hexagonal ordered Ga0.5Al0.5Te0.5Se0.5 (P6_3mc), carriers: holes by full matrix elements in PBEsol, on HSE06's bands => μp (full-matrix-element calculation) 110 cm²/(V s)